Simulation summary

At the r2SCAN+rVV10 level, Sr2CoO3Cl [Pmmn] shows a magnetic moment of 0.00 μB/formula unit. According to r²SCAN, NbWMn4 [F-43m] has a magnetic moment of 0.00 μB/formula unit. According to r2SCAN+rVV10, Rb4TiSiAs4 [I222] has a magnetic moment of 0.00 μB/formula unit. According to r2SCAN+rVV10, LaNF [C2/m] has a magnetic moment of 0.00 μB/formula unit. At the N12 level, RhNi3Ag4 [R3m] (remark: another spin order may be lower) shows a magnetic moment of 0.58 μB/formula unit. According to DFT-LDA, BiMnO3 [R3m] has a magnetic moment of 4.0 μB/formula unit. At the r²SCAN level, Tl2CuNiCl6 [P-3m1] (remark: doubtful; another spin order may be lower) shows a magnetic moment of 3.0 μB/formula unit. According to r²SCAN, RbTl2F8 [C2/m] has a magnetic moment of 1.00 μB/formula unit. At the GGA-PBE level, CoNiCu [I4mm] (remark: another spin order may be lower) shows a magnetic moment of 2.22 μB/formula unit. At the r2SCAN+rVV10 level, HgNp2Br8 [C2/m] shows a magnetic moment of 0.00 μB/formula unit. According to r²SCAN, SrGeRuO5 [C2/c] has a magnetic moment of 0.00 μB/formula unit. According to r²SCAN, Sr2Fe3O8 [P-1] has a magnetic moment of 0.00 μB/formula unit. At the r2SCAN+U+rVV10 level, NiMn2Cl6 [P2/m] (remark: the magnetic order is undecided) shows a magnetic moment of 8.00 μB/formula unit. At the r2SCAN+rVV10 level, PtMn3B2 [Fmm2] (remark: another spin order may be lower) shows a magnetic moment of 9.56 μB/formula unit. According to r²SCAN, CaCu6O8 [Fm-3m] (remark: the magnetic order is undecided) has a magnetic moment of 1.98 μB/formula unit. At the r2SCAN+rVV10 level, PbBi2Po2Te2 [R-3m] shows a magnetic moment of 0.00 μB/formula unit.